* SrAu2Al2 (I4/mmm): r²SCAN epitaxial strain on diamond(001) (best symmetry-preserving lattice match) 15.7 %, minimum matching area A_min on diamond(001) for a misfit tolerance of 2% 158 Å², ε_misfit for the best simple lattice match to diamond(001) without symmetry breaking 15.7 %, ε_misfit (best simple match on diamond(001)) 15.7 %